Computed values

Sc3Mg2Pd [Cmmm] by r²SCAN => cell volume 513.1 Å³, number of atoms in the cell 24
Cd$_5$S$_2$Te$_3$ [I$\bar{4}$m2, no. 119] by LDA => volume of the unit cell 584.0 Å³, number of formula units Z 2, volume per atom 29.20 Å³
wurtzite gallium monoarsenide [P6$_3$mc, no. 186] by GGA-PBEsol => unit cell volume 90.52 Å³, number of formula units Z 2, volume per atom 22.63 Å³
Hf$_5$NbPd$_2$ [I4/mmm, no. 139] by HSE12 (remark: doubtful: it relaxed to a cell whose proportions differ from the given one's by over 8%) => volume of the conventional unit cell 317.0 Å³, number of formula units Z 2
GaAl$_2$P$_2$As [Imm2, no. 44] by vdW-DF => conventional cell volume (12 atoms) 272.3 Å³
Hf$_3$ZrTi$_4$Al$_6$ [Imm2, no. 44] by GGA-PBEsol => unit cell volume 486.2 Å³, number of formula units Z 2
CSi$_7$ [P$\bar{4}$3m, no. 215] by PET-OMAD-S (machine-learned potential) => volume of the unit cell 137.5 Å³, number of formula units Z 1
RuB2 [Pmmn] by PET-OMat-S (machine-learned potential) => cell volume (6 atoms) 54.02 Å³, volume per atom 9.003 Å³
ScSbO$_4$ [Cmmm, no. 65] by r²SCAN => unit-cell volume 142.2 Å³, number of atoms in the cell 12
V$_2$Al [I4/mmm, no. 139] by AM05 => unit cell volume 83.50 Å³, number of atoms in the cell 6
tetragonal trizinc diphosphide by GGA-PBEsol => unit cell volume (Z = 8) 715.2 Å³
NbS$_2$Cl$_2$ [C2/m, no. 12] by PBE+D3(BJ) => cell volume 421.0 Å³, number of atoms in the cell 20
FeIr$_2$Zn [C2/m, no. 12] by r²SCAN => unit cell volume 109.4 Å³, number of formula units Z 2, volume per atom 13.68 Å³
V$_2$MnGa [Immm, no. 71] by r²SCAN => cell volume 110.1 Å³, number of formula units Z 2
Mg$_2$Sn$_2$PAs$_3$ [Pm, no. 6] by r²SCAN => volume of the unit cell 431.4 Å³, number of formula units Z 2, volume per atom 26.96 Å³
In$_2$GaAlO$_4$ [P$\bar{3}$m1, no. 164] by GGA-PBEsol => conventional cell volume 97.42 Å³, number of formula units Z 1